Calculated properties

Formula & Theory & Remark & Dens. [g/cm3] & Young modulus [GPa] & avg. CN of cations & Average nearest-neighbor bond length [angstrom] & ΔE_form [eV/atom] \\
\hline
amorphous aluminum hafnium zirconium oxide (Hf/(Al+Hf+Zr) = 0.38, Zr/(Al+Hf+Zr) = 0.13) & r²SCAN+rVV10 & a learned potential made the glass & 6.340 & 149.257 & 5.575 & 1.990 & -3.482 \\